Computed values

Ba₂LaBiO₆(1 0 0) [#12], O termination above 2 Ba, from the bulk band edges by r2SCAN -> E_vac − E_CBM 1.9 eV
Mg3Ta2O8 [C2/c], (001) surface, ending in Mg over O, from the bulk band edges by HSE06 -> E_vac − E_CBM 2.3 eV
Cu3Cr4(PO4)6 [P-1], (01-1) surface, ending in O over half a plane of O, Cu and PO2, from the bulk band edges by HSE06 -> E_vac − E_CBM 4.5 eV
BaY₂CuO₅(0 0 1) [#62], Ba termination above O, from the bulk band edges by r2SCAN -> E_vac − E_CBM 2.3 eV